Calculated properties

Task: estimate the HSE06 result for P in place of Ge at the interface of GeO2 on Ge(001) (1.55×10¹⁴ per cm²) (remark: a nearly equal site gives another shift; energies inside the insulator are largely the cost of charging the slab; an idealized interface; this method failed its lab check).
Answer: energy relative to the main interface site (in place of Ge, in the interior of Ge) 1.65 eV and energy relative to the main interface site (in place of Ge, in the interface) 0.00 eV

Q: What does r²SCAN give for Ga substituting for Si at the TiSi(001)/Si(111) interface (1.95×10¹⁴ cm⁻²) (remark: the contact is strongly strained; an idealized interface; this method failed its lab check)?
A: The energy relative to the main interface site (in place of Si, in the interior of TiSi) is 0.52 eV.

Task: estimate the r²SCAN result for magnesium replacing gallium or indium at the interface of TiN(001) on In0.5Ga0.5As(001) (1.44×10¹⁴ cm⁻²) (remark: an idealized interface; this method failed its lab check on Si and Ge).
Answer: energy relative to the main interface site (in place of In, in the second atomic layer of In0.5Ga0.5As) 0.22 eV

Task: estimate the r²SCAN result for Te substituting for Ge at the NiGe(101)/Ge(111) interface (1.79×10¹⁴ cm⁻²) (remark: an idealized interface; this method failed its lab check).
Answer: energy relative to the main interface site (in place of Ge, in the interior of Ge) 2.55 eV, energy relative to the main interface site (in place of Ge, in the sixth atomic layer of Ge) 2.37 eV, energy relative to the main interface site (in place of Ge, in the third atomic layer of Ge) 1.64 eV, energy relative to the main interface site (in place of Ge, in the first atomic layer of Ge) 1.20 eV, energy relative to the main interface site (in place of Ge, in the first atomic layer of NiGe) 0.00 eV and energy relative to the main interface site (in place of Ge, in the interior of NiGe) 1.25 eV

Task: estimate the r²SCAN result for Sb substituting for Ge at the NiGe(010)/Ge(001) interface (1.55×10¹⁴ cm⁻²) (remark: a lone dopant may differ; an idealized interface; this method failed its lab check).
Answer: energy relative to the main interface site (in place of Ge, in the interior of Ge) 0.93 eV, energy relative to the main interface site (in place of Ge, in the seventh atomic layer of Ge) 0.71 eV, energy relative to the main interface site (in place of Ge, in the third atomic layer of Ge) 0.29 eV, energy relative to the main interface site (in place of Ge, in the second atomic layer of Ge) 0.12 eV, energy relative to the main interface site (in place of Ge, in the first atomic layer of Ge) 0.00 eV and energy relative to the main interface site (in place of Ge, in the interior of NiGe) 0.42 eV

Q: What does HSE06 give for Zn in place of Ge or Si at the interface of Si0.5Ge0.5 on Si(110) (1.19×10¹⁴ per cm²) (remark: the alloy is an ordered stand-in)?
A: The energy relative to the main interface site (in place of Si, in the interior of Si) is 0.53 eV, the energy relative to the main interface site (in place of Si, in the second atomic layer of Si0.5Ge0.5) is 0.00 eV, the energy relative to the main interface site (in place of Ge, in the second atomic layer of Si0.5Ge0.5) is 0.06 eV and the energy relative to the main interface site (in place of Si, in the interior of Si0.5Ge0.5) is -0.05 eV.

Task: estimate the HSE06 result for F interstitial at the Y3Si5/Si interface with Y3Si5(0001) ∥ Si(111) (1.3×10¹⁴ cm⁻²) (remark: an idealized interface; the same calculation in r2SCAN failed its lab check).
Answer: energy relative to the main interface site (as an interstitial, in the interior of Si) 3.44 eV, energy relative to the main interface site (as an interstitial, in the interface) 0.00 eV and energy relative to the main interface site (as an interstitial, in the interior of Y3Si5) 1.10 eV

Q: What does r²SCAN give for an interstitial oxygen impurity at the film-substrate interface of Si0.75Ge0.25 on Si(110) (1.19×10¹⁴ cm⁻²) (remark: the alloy is an ordered stand-in)?
A: The energy relative to the main interface site (as an interstitial, in the interior of Si) is 0.11 eV, the energy relative to the main interface site (as an interstitial, in the interface) is 0.00 eV and the energy relative to the main interface site (as an interstitial, in the interior of Si0.75Ge0.25) is 0.01 eV.

Q: What does HSE06 give for the In0.5Al0.5As/In0.5Ga0.5As(001) heterostructure with an interfacial As atom replaced by S (1.44×10¹⁴ cm⁻²)?
A: The energy relative to the main interface site (in place of As, in the interior of In0.5Ga0.5As) is -0.02 eV, the energy relative to the main interface site (in place of As, in the first atomic layer of In0.5Ga0.5As) is 0.00 eV, the energy relative to the main interface site (in place of As, in the second atomic layer of In0.5Al0.5As) is -0.01 eV and the energy relative to the main interface site (in place of As, in the interior of In0.5Al0.5As) is 0.04 eV.

Q: What does r²SCAN give for manganese incorporated on aluminum, gallium or indium sites at the interface between In0.5Al0.5As and the In0.5Ga0.5As(001) substrate (1.44×10¹⁴ cm⁻²)?
A: The energy relative to the main interface site (in place of Al, in the first atomic layer of In0.5Al0.5As) is 0.05 eV, the energy relative to the main interface site (in place of In, in the interior of In0.5Al0.5As) is 0.21 eV and the energy relative to the main interface site (in place of Al, in the interior of In0.5Al0.5As) is 0.10 eV.

Q: What does r²SCAN give for substitutional Ni on the Ti site at the C49-TiSi2(131)/Si(111) interface (1.3×10¹⁴ cm⁻²) (remark: another sort of site lies lower; a nearly equal site gives another shift; an idealized interface; this method failed its lab check)?
A: The energy relative to the main interface site (as an interstitial, in the interior of Si) is 1.15 eV, the energy relative to the main interface site (as an interstitial, in the interface) is -0.77 eV, the energy relative to the main interface site (in place of Ti, in the first atomic layer of C49-TiSi2) is 0.00 eV, the energy relative to the main interface site (as an interstitial, in the interior of C49-TiSi2) is 0.14 eV and the energy relative to the main interface site (in place of Ti, in the interior of C49-TiSi2) is 1.31 eV.

Q: What does HSE06 give for As_Ge at the GeO2/Ge(111) heterointerface (1.79×10¹⁴ cm⁻²) (remark: a nearly equal site gives another shift; energies inside the oxide are probably several eV too high; an idealized interface; this method failed its lab check)?
A: The energy relative to the main interface site (in place of Ge, in the interior of Ge) is 0.08 eV, the energy relative to the main interface site (in place of Ge, in the second atomic layer of Ge) is 0.00 eV, the energy relative to the main interface site (in place of O, in the interface) is -0.02 eV and the energy relative to the main interface site (in place of Ge, in the interior of GeO2) is 2.18 eV.

Task: estimate the HSE06 result for W in place of Ti at the interface of TiC(111) on 4H-SiC(0001) (3.05×10¹⁴ per cm²) (remark: an idealized interface; the same calculation in r2SCAN failed its lab check on Si and Ge).
Answer: energy relative to the main interface site (in place of Ti, in the third atomic layer of TiC) 0.00 eV and energy relative to the main interface site (in place of Ti, in the interior of TiC) 0.26 eV

Q: What does r²SCAN give for Sc_Ga or Sc_In at the In0.25Ga0.75N/GaN(0001) interface (2.85×10¹⁴ cm⁻²) (remark: a nearly equal site gives another shift)?
A: The energy relative to the main interface site (in place of Ga, in the interior of In0.25Ga0.75N) is 0.12 eV and the energy relative to the main interface site (in place of In, in the interior of In0.25Ga0.75N) is 0.03 eV.

Q: What does HSE06 give for Ge substituting for Si at the TiSi(111)/Si(001) interface (1.12×10¹⁴ cm⁻²) (remark: an idealized interface; the same calculation in r2SCAN failed its lab check)?
A: The energy relative to the main interface site (in place of Si, in the interior of Si) is 0.13 eV, the energy relative to the main interface site (in place of Si, in the third atomic layer of Si) is 0.07 eV, the energy relative to the main interface site (in place of Si, in the first atomic layer of Si) is 0.00 eV and the energy relative to the main interface site (in place of Si, in the interior of TiSi) is 0.47 eV.